First-principles data

compound	functional	remark	p [GPa]
a-B51C49 (density 1.772 g/cm³)	r²SCAN+rVV10	a learned potential made the glass	-3.5
a-Si–N–H (54 at.% Si, 25 at.% N and 21 at.% H, density 2.555 g/cm³)	r²SCAN+rVV10	a learned potential made the glass	4.8